Simulation summary

r2SCAN+rVV10 run on monoclinic NiGeTe4 in No. 10 finished: unscreened free-carrier plasma energy ħω_p = 3.82 eV, lowest principal unscreened plasma frequency = 3.72 eV, lowest-energy plasmon = 17.82 eV, quasi-static Q_LSPR (−ε_1/ε_2) at 633 nm = 0.33, absorptance averaged over the solar spectrum in the opaque limit = 42 %, daylight transmission at 10 nm thickness = 31 %